Within r²SCAN, orthorhombic Ga8Ir3Dy3 in Immm is found to have a plasma frequency of 2.89 eV, a r.m.s. Fermi speed of 3.61 ×10⁵ m/s, a ρλ of 23.4 ×10⁻¹⁶ Ω m², a ħω_p,min of 2.16 eV, a largest principal plasma frequency of 3.20 eV and a resistivity scaling figure of merit ρλ for the best axis of 19.7 ×10⁻¹⁶ Ω m².
monoclinic Nb4Zr2C3P3 in C2/c was studied in r²SCAN, where its plasma frequency equals 3.40 eV, its r.m.s. Fermi speed equals 5.01 ×10⁵ m/s, its ρλ equals 22.1 ×10⁻¹⁶ Ω m², its ħω_p,min equals 3.16 eV, its largest principal plasma frequency equals 3.51 eV and its resistivity scaling figure of merit ρλ for the best axis equals 20.4 ×10⁻¹⁶ Ω m².
Within r²SCAN, tetragonal TaTiN2 in P4/mmm is found to have a plasma frequency of 9.57 eV, a r.m.s. Fermi speed of 9.20 ×10⁵ m/s, a ρλ of 5.03 ×10⁻¹⁶ Ω m², a ħω_p,min of 9.42 eV, a largest principal plasma frequency of 9.65 eV and a resistivity scaling figure of merit ρλ for the best axis of 5.02 ×10⁻¹⁶ Ω m².
Within r²SCAN, tetragonal BeOs4Ti5 in P4/mmm is found to have a plasma frequency of 2.66 eV, a r.m.s. Fermi speed of 5.07 ×10⁵ m/s, a ρλ of 38.1 ×10⁻¹⁶ Ω m², a ħω_p,min of 2.20 eV, a largest principal plasma frequency of 2.87 eV and a resistivity scaling figure of merit ρλ for the best axis of 34.9 ×10⁻¹⁶ Ω m².
tetragonal PtIrFeNb in I-4m2 was studied in r²SCAN, where its plasma frequency equals 5.36 eV, its r.m.s. Fermi speed equals 5.57 ×10⁵ m/s, its ρλ equals 10.5 ×10⁻¹⁶ Ω m², its ħω_p,min equals 5.31 eV, its largest principal plasma frequency equals 5.46 eV and its resistivity scaling figure of merit ρλ for the best axis equals 10.5 ×10⁻¹⁶ Ω m².
Within r²SCAN, hexagonal CuPdTa in P-6m2 is found to have a plasma frequency of 5.99 eV, a r.m.s. Fermi speed of 5.37 ×10⁵ m/s, a ρλ of 8.01 ×10⁻¹⁶ Ω m², a ħω_p,min of 5.57 eV, a largest principal plasma frequency of 6.75 eV and a resistivity scaling figure of merit ρλ for the best axis of 6.44 ×10⁻¹⁶ Ω m².
tetragonal Cu2Rh5Cr in I4/mmm was studied in r²SCAN, where its plasma frequency equals 5.30 eV, its r.m.s. Fermi speed equals 4.02 ×10⁵ m/s, its ρλ equals 7.57 ×10⁻¹⁶ Ω m², its ħω_p,min equals 4.78 eV, its largest principal plasma frequency equals 5.54 eV and its resistivity scaling figure of merit ρλ for the best axis equals 6.97 ×10⁻¹⁶ Ω m².
trigonal Ti2GaSr3O9 in P-3m1 was studied in r²SCAN, where its plasma frequency equals 1.81 eV, its r.m.s. Fermi speed equals 2.32 ×10⁵ m/s, its ρλ equals 38.0 ×10⁻¹⁶ Ω m², its ħω_p,min equals 1.80 eV, its largest principal plasma frequency equals 1.81 eV and its resistivity scaling figure of merit ρλ for the best axis equals 37.8 ×10⁻¹⁶ Ω m².
orthorhombic InCaK2Sb2 in Ibam was studied in r²SCAN+rVV10, where its plasma frequency equals 2.04 eV, its r.m.s. Fermi speed equals 5.13 ×10⁵ m/s, its ρλ equals 61.8 ×10⁻¹⁶ Ω m², its ħω_p,min equals 0.62 eV, its largest principal plasma frequency equals 2.94 eV and its resistivity scaling figure of merit ρλ for the best axis equals 31.8 ×10⁻¹⁶ Ω m².
tetragonal ordered Mg0.75Zn0.25Ga3 in P4/mmm was studied in r²SCAN, where its plasma frequency equals 8.50 eV, its r.m.s. Fermi speed equals 12.6 ×10⁵ m/s, its ρλ equals 9.19 ×10⁻¹⁶ Ω m², its ħω_p,min equals 7.55 eV, its largest principal plasma frequency equals 8.94 eV and its resistivity scaling figure of merit ρλ for the best axis equals 8.41 ×10⁻¹⁶ Ω m².
orthorhombic AuSc3N in Imma was studied in r²SCAN, where its plasma frequency equals 2.81 eV, its r.m.s. Fermi speed equals 2.60 ×10⁵ m/s, its ρλ equals 18.9 ×10⁻¹⁶ Ω m², its ħω_p,min equals 2.64 eV, its largest principal plasma frequency equals 3.02 eV and its resistivity scaling figure of merit ρλ for the best axis equals 15.3 ×10⁻¹⁶ Ω m².
Within r²SCAN+rVV10, cubic ZrScBa2Se6 in Fm-3m is found to have a plasma frequency of 2.29 eV, a r.m.s. Fermi speed of 4.00 ×10⁵ m/s and a ρλ of 37.7 ×10⁻¹⁶ Ω m².
Within r²SCAN, orthorhombic Au2Rh2Sr3Ge4 in Immm is found to have a plasma frequency of 2.99 eV, a r.m.s. Fermi speed of 4.52 ×10⁵ m/s, a ρλ of 26.5 ×10⁻¹⁶ Ω m², a ħω_p,min of 2.10 eV, a largest principal plasma frequency of 3.39 eV and a resistivity scaling figure of merit ρλ for the best axis of 19.2 ×10⁻¹⁶ Ω m².
Within r²SCAN, rhombohedral SnIn4CuS8 in R3m is found to have a plasma frequency of 2.05 eV, a r.m.s. Fermi speed of 4.45 ×10⁵ m/s, a ρλ of 54.4 ×10⁻¹⁶ Ω m², a ħω_p,min of 1.80 eV, a largest principal plasma frequency of 2.16 eV and a resistivity scaling figure of merit ρλ for the best axis of 47.9 ×10⁻¹⁶ Ω m².
Within r²SCAN, orthorhombic GaBa3Ge3 in Imm2 is found to have a plasma frequency of 2.54 eV, a r.m.s. Fermi speed of 4.52 ×10⁵ m/s, a ρλ of 35.7 ×10⁻¹⁶ Ω m², a ħω_p,min of 0.83 eV, a largest principal plasma frequency of 3.81 eV and a resistivity scaling figure of merit ρλ for the best axis of 16.1 ×10⁻¹⁶ Ω m².
tetragonal GaLaSr2O in P4/mmm was studied in r²SCAN+rVV10, where its plasma frequency equals 1.15 eV, its r.m.s. Fermi speed equals 2.55 ×10⁵ m/s, its ρλ equals 105 ×10⁻¹⁶ Ω m², its ħω_p,min equals 0.94 eV, its largest principal plasma frequency equals 1.24 eV and its resistivity scaling figure of merit ρλ for the best axis equals 93.5 ×10⁻¹⁶ Ω m².
orthorhombic Sc4PTe3 in Cmmm was studied in r²SCAN, where its plasma frequency equals 2.65 eV, its r.m.s. Fermi speed equals 3.63 ×10⁵ m/s, its ρλ equals 26.7 ×10⁻¹⁶ Ω m², its ħω_p,min equals 2.07 eV, its largest principal plasma frequency equals 3.19 eV and its resistivity scaling figure of merit ρλ for the best axis equals 19.5 ×10⁻¹⁶ Ω m².
Within r²SCAN, orthorhombic Nb3GeC in Cmcm is found to have a plasma frequency of 3.49 eV, a r.m.s. Fermi speed of 3.87 ×10⁵ m/s, a ρλ of 17.7 ×10⁻¹⁶ Ω m², a ħω_p,min of 2.78 eV, a largest principal plasma frequency of 4.56 eV and a resistivity scaling figure of merit ρλ for the best axis of 11.6 ×10⁻¹⁶ Ω m².
tetragonal RhYP in I41md was studied in r²SCAN, where its plasma frequency equals 3.73 eV, its r.m.s. Fermi speed equals 4.75 ×10⁵ m/s, its ρλ equals 17.2 ×10⁻¹⁶ Ω m², its ħω_p,min equals 2.95 eV, its largest principal plasma frequency equals 4.07 eV and its resistivity scaling figure of merit ρλ for the best axis equals 14.3 ×10⁻¹⁶ Ω m².
Co2FeGe in P4/mmm was studied in r²SCAN, where its plasma frequency equals 5.58 eV, its r.m.s. Fermi speed equals 7.85 ×10⁵ m/s, its ρλ equals 13.8 ×10⁻¹⁶ Ω m², its ħω_p,min equals 5.50 eV, its largest principal plasma frequency equals 5.62 eV and its resistivity scaling figure of merit ρλ for the best axis equals 13.3 ×10⁻¹⁶ Ω m².
Within r²SCAN, monoclinic Pt3Ge in C2/m is found to have a plasma frequency of 1.76 eV, a r.m.s. Fermi speed of 3.25 ×10⁵ m/s, a ρλ of 55.4 ×10⁻¹⁶ Ω m², a ħω_p,min of 1.58 eV, a largest principal plasma frequency of 1.95 eV and a resistivity scaling figure of merit ρλ for the best axis of 47.0 ×10⁻¹⁶ Ω m².
cubic Al2Pd6La3 in Im-3m was studied in r²SCAN, where its plasma frequency equals 2.16 eV, its r.m.s. Fermi speed equals 3.13 ×10⁵ m/s, its ρλ equals 36.0 ×10⁻¹⁶ Ω m² and its transport spin polarisation equals 43 %.
Within r²SCAN, monoclinic Rh5RuB4 in C2/m is found to have a plasma frequency of 4.64 eV, a r.m.s. Fermi speed of 4.00 ×10⁵ m/s, a ρλ of 10.2 ×10⁻¹⁶ Ω m², a ħω_p,min of 3.86 eV, a largest principal plasma frequency of 5.70 eV and a resistivity scaling figure of merit ρλ for the best axis of 6.80 ×10⁻¹⁶ Ω m².
Within r²SCAN, trigonal GaCrTaC in P-3m1 is found to have a plasma frequency of 2.92 eV, a r.m.s. Fermi speed of 3.64 ×10⁵ m/s, a ρλ of 23.7 ×10⁻¹⁶ Ω m², a ħω_p,min of 1.04 eV, a largest principal plasma frequency of 3.49 eV and a resistivity scaling figure of merit ρλ for the best axis of 16.7 ×10⁻¹⁶ Ω m².
Within r²SCAN, CaAu3Ge2 in C2/m is found to have a plasma frequency of 4.40 eV, a r.m.s. Fermi speed of 6.76 ×10⁵ m/s, a ρλ of 18.5 ×10⁻¹⁶ Ω m², a ħω_p,min of 3.54 eV, a largest principal plasma frequency of 4.83 eV and a resistivity scaling figure of merit ρλ for the best axis of 16.2 ×10⁻¹⁶ Ω m².
Within r²SCAN, cubic CuPdNiSb in F-43m is found to have a plasma frequency of 6.56 eV, a r.m.s. Fermi speed of 7.28 ×10⁵ m/s and a ρλ of 8.36 ×10⁻¹⁶ Ω m².
cubic Cr3S4 in Fd-3m was studied in r²SCAN, where its plasma frequency equals 1.90 eV, its r.m.s. Fermi speed equals 2.83 ×10⁵ m/s, its ρλ equals 42.4 ×10⁻¹⁶ Ω m² and its transport spin polarisation equals 100 %.
Within r²SCAN, monoclinic Co2Zr3Ge4 in C2/m is found to have a plasma frequency of 1.59 eV, a r.m.s. Fermi speed of 2.61 ×10⁵ m/s, a ρλ of 55.4 ×10⁻¹⁶ Ω m², a ħω_p,min of 1.47 eV, a largest principal plasma frequency of 1.71 eV and a resistivity scaling figure of merit ρλ for the best axis of 48.0 ×10⁻¹⁶ Ω m².
Within r²SCAN, tetragonal BiNi2ZrSc4 in I4/mcm is found to have a plasma frequency of 1.93 eV, a r.m.s. Fermi speed of 1.96 ×10⁵ m/s, a ρλ of 28.5 ×10⁻¹⁶ Ω m², a ħω_p,min of 1.23 eV, a largest principal plasma frequency of 2.20 eV and a resistivity scaling figure of merit ρλ for the best axis of 22.4 ×10⁻¹⁶ Ω m².
Within r²SCAN, hexagonal Au2Ag3Sc3 in P-62m is found to have a plasma frequency of 3.21 eV, a r.m.s. Fermi speed of 3.60 ×10⁵ m/s, a ρλ of 19.5 ×10⁻¹⁶ Ω m², a ħω_p,min of 2.86 eV, a largest principal plasma frequency of 3.82 eV and a resistivity scaling figure of merit ρλ for the best axis of 16.4 ×10⁻¹⁶ Ω m².
Within r²SCAN, orthorhombic PtPdMnSc in Pmmm is found to have a plasma frequency of 4.32 eV, a r.m.s. Fermi speed of 4.87 ×10⁵ m/s, a ρλ of 14.1 ×10⁻¹⁶ Ω m², a ħω_p,min of 3.27 eV, a largest principal plasma frequency of 5.68 eV and a resistivity scaling figure of merit ρλ for the best axis of 9.30 ×10⁻¹⁶ Ω m².
rock salt ytterbium monoxide was studied in r²SCAN, where its plasma frequency equals 1.24 eV, its r.m.s. Fermi speed equals 1.30 ×10⁵ m/s and its ρλ equals 56.6 ×10⁻¹⁶ Ω m².